crystal, space group, method, remark, result, experiment
sodium zinc antimonide (NaZnSb), P6₃mc, r2SCAN+rVV10, -, ρ_calc 5.25 g/cc; energy relative to competing phases -62 meV/atom; cohesive energy of the solid 2.27 eV per atom, -
ordered Cs₀.₅Rb₀.₅MgH₃, Fm3̄m, r²SCAN, -, ρ_calc 3.12 g/cc; cohesive energy of the solid 2.19 eV per atom, -
NdOs4B4, P42/n, r2SCAN+rVV10, -, ρ_calc 13.79 g/cc; energy relative to competing phases -34 meV/atom; DOS at EF 0.71 per eV per atom, -
RbLiO, Cmce, r2SCAN+U, -, ρ_calc 3.68 g/cc; energy relative to competing phases -2 meV/atom, -
ScCoSi, P-62m, r²SCAN, -, ρ_calc 5.08 g/cc; DOS at EF 0.40 per eV per atom, -
CaRh₂B₂, Fddd, r²SCAN, -, ρ_calc 6.19 g/cc; energy relative to competing phases -39 meV/atom; cohesive energy of the solid 5.77 eV per atom; DOS at EF 0.16 per eV per atom, -
Pa4VSeS4, R3m, r²SCAN, -, ρ_calc 9.49 g/cc; energy relative to competing phases 56 meV/atom; cohesive energy of the solid 5.99 eV per atom; DOS at EF 1.13 per eV per atom, -
Na₂FeIO₆, R3̄, r²SCAN, -, ρ_calc 4.90 g/cc; energy relative to competing phases 18 meV/atom; cohesive energy of the solid 3.72 eV per atom, -
CsKSe, P63/mmc, r2SCAN+rVV10, -, ρ_calc 3.95 g/cc; energy relative to competing phases 33 meV/atom; cohesive energy of the solid 2.77 eV per atom, -
LaThI₆, I4/m, r2SCAN+rVV10, -, ρ_calc 5.48 g/cc; cohesive energy of the solid 3.84 eV per atom, -
CaBi3O4Te2, Amm2, r²SCAN, -, ρ_calc 7.82 g/cc; energy relative to competing phases 41 meV/atom; cohesive energy of the solid 3.84 eV per atom; DOS at EF 0.25 per eV per atom, -
K₂HgSiS₄, I4̄, GGA-PBE, -, ρ_calc 3.30 g/cc; energy relative to competing phases 30 meV/atom; cohesive energy of the solid 3.20 eV per atom, -
CsFeVO₄, C2, r2SCAN+U, -, ρ_calc 3.59 g/cc; energy relative to competing phases 12 meV/atom, -
Li2ZnSiO4, I-42m, r2SCAN+U, -, ρ_calc 3.56 g/cc; energy relative to competing phases 15 meV/atom, -
TeSeO₄, P2₁, r2SCAN+rVV10, -, ρ_calc 5.31 g/cc; energy relative to competing phases 31 meV/atom, TeSeO4 (Cc): density = 4.927 g/cm³ (X-ray diffraction)
iridium (Ir), -, GGA-PBEsol, -, ρ_calc 22.70 g/cc; mean nearest-neighbour distance 2.709 Å; unit-cell parameter a 3.831 Å; average distance from the Ir site to its 12 nearest neighbors 2.709 Å, "density = 22.5 g/cm³ (fcc, 293 K), a = 3.84 Å"
LiGeBO₄, I4̄, r²SCAN, -, ρ_calc 3.67 g/cc; energy relative to competing phases -16 meV/atom; cohesive energy of the solid 5.55 eV per atom, -
Na2CdSe2, P2/m, r2SCAN+rVV10, -, ρ_calc 4.23 g/cc; energy relative to competing phases 5 meV/atom; cohesive energy of the solid 2.87 eV per atom, -
Ba₂PdUO₆, C2/m, r2SCAN+rVV10, -, ρ_calc 7.48 g/cc; cohesive energy of the solid 6.02 eV per atom, -
Rh₃TlSn₂, P6/mmm, r²SCAN, -, ρ_calc 10.49 g/cc; energy relative to competing phases -31 meV/atom; cohesive energy of the solid 4.53 eV per atom; DOS at EF 0.42 per eV per atom, -
rhombohedral diantimony tritelluride, R3̄m, r2SCAN+rVV10, -, ρ_calc 6.33 g/cc; energy relative to competing phases -36 meV/atom; cohesive energy of the solid 2.75 eV per atom, "density = 6.44 g/cm³ (298 K), cohesive energy = 2.53 eV per atom (heats of formation)"
Yb3Mg2Ga, P-3m1, r²SCAN, -, ρ_calc 6.75 g/cc; energy relative to competing phases 42 meV/atom; cohesive energy of the solid 2.32 eV per atom; DOS at EF 0.94 per eV per atom, -
Sc₄Ir₅In, R3̄m, GGA-PBE, -, ρ_calc 12.38 g/cc; energy relative to competing phases -1 meV/atom; cohesive energy of the solid 6.40 eV per atom; DOS at EF 0.09 per eV per atom, -
Na₄AsH, I4₁/a, r²SCAN, -, ρ_calc 1.91 g/cc; energy relative to competing phases 66 meV/atom; cohesive energy of the solid 1.98 eV per atom, -
NiFeCrO4, Imma, r2SCAN+U, -, ρ_calc 5.33 g/cc; energy relative to competing phases -27 meV/atom, -
ordered AgGa₀.₅Al₀.₅Te₂, I4̄, r²SCAN, -, ρ_calc 5.56 g/cc; energy relative to competing phases 1 meV/atom; cohesive energy of the solid 3.04 eV per atom, -
LiAg, R3̄m, GGA-PBEsol, doubtful, ρ_calc 6.360 g/cc, "LiAg (CsCl type, Pm-3m): density = 5.99 g/cm³"
Cr₂OF₅, C2, r2SCAN+U, -, ρ_calc 3.96 g/cc; energy relative to competing phases 56 meV/atom, -
ScYAl₂N₄, R3m, GGA-PBEsol, -, ρ_calc 4.816 g/cc; mean nearest-neighbour distance 2.163 Å; unit-cell parameter a 3.101 Å; c-axis lattice parameter 30.29 Å; average distance from the Y site to its 6 nearest neighbors 2.321 Å, -
Zn₃In₂S₆, P3m1, r2SCAN+rVV10, -, ρ_calc 4.41 g/cc; energy relative to competing phases 73 meV/atom; cohesive energy of the solid 3.43 eV per atom, Zn3In2S6 (hexagonal): density = 4.23 g/cm³
BaPt₂Ga₃, P6/mmm, r²SCAN, -, ρ_calc 10.15 g/cc; cohesive energy of the solid 4.31 eV per atom; DOS at EF 0.62 per eV per atom, -
MgGaSbTe, Pmm2, r2SCAN+rVV10, -, ρ_calc 4.62 g/cc; energy relative to competing phases 39 meV/atom; cohesive energy of the solid 3.12 eV per atom, -